AM05 run on orthorhombic Ru4NbWTi2 (Pmmm) finished: volume of the unit cell (Z = 1) = 115.6 Å³
SevenNet-0 (machine-learned potential) run on orthorhombic Ir2Nb3Zr3 (Pmm2) finished: volume of the unit cell (Z = 1) = 148.2 Å³
r²SCAN run on MgRh3B (Pm-3m) finished: volume of the unit cell (Z = 1) = 67.45 Å³
r²SCAN run on tetragonal Ni2ZrGe2 (I4/mmm) finished: volume of the unit cell (Z = 2) = 146.5 Å³
SevenNet-0 (machine-learned potential) run on tetragonal NiCo5W2Ti2 (P4/mmm) finished: volume of the unit cell = 126.7 Å³, number of atoms in the cell = 10, volume per atom = 12.67 Å³
r²SCAN run on orthorhombic Ag3ScLa4 (Pmmm) finished: volume of the unit cell (8 atoms) = 227.6 Å³
HSE06 run on RaNiO3 (Imma) finished: volume of the unit cell (Z = 4) = 316.0 Å³
PET-OMat-S (machine-learned potential) run on tetragonal Au5Mn3 (P4/mmm) finished: volume of the unit cell = 134.5 Å³, number of atoms in the cell = 8
HSE06 run on rhombohedral Ga4AsSb3 (R3m) finished: volume of the unit cell (hexagonal axes) = 658.4 Å³, number of formula units Z = 3
r²SCAN run on monoclinic SnPr2Si2Se8 (Cc) finished: volume of the unit cell = 1434 Å³, number of atoms in the cell = 52
r2SCAN+rVV10 run on hexagonal FeSi3P5 (P6_3/mmc) finished: volume of the unit cell = 299.0 Å³, number of formula units Z = 2
PBEsol run on monoclinic Zn3Hg2CdO6 (Cm) finished: volume of the unit cell = 339.3 Å³, number of formula units Z = 2
PBEsol run on Cs2PdC2 (P-3m1) finished: volume of the unit cell = 140.8 Å³, number of formula units Z = 1
MS1 run on hexagonal BiZr3 (P6_3/mmc) finished: volume of the unit cell (8 atoms) = 182.5 Å³
PBEsol run on cubic Ag3CuSc4 (Im-3m) finished: volume of the unit cell = 299.8 Å³, number of formula units Z = 2
optB88-vdW run on orthorhombic PdZr2 (Fmmm) finished: volume of the unit cell = 240.9 Å³, number of atoms in the cell = 12